Calculated properties

Q: What does r2SCAN+rVV10 with HSE06 band edges give for Mn_Al in CaAl2Te4 in P4/nbm (site 2c at 0.75 0.25 0, in the growth that favours it most)?
A: The E_f(q = -1, EF = E_VBM) is 1.42 eV.

Task: estimate the r²SCAN result for SrLaIrO6 in P-31c.
Answer: density 6.11 g cm⁻³

Q: What does r2SCAN+U give for Cu2AsO4 in Pnma?
A: The computed Eg^dir is 0.45 eV.

Task: estimate the r²SCAN result for LaMg2Pd2 in I4/mmm.
Answer: bulk modulus 74 GPa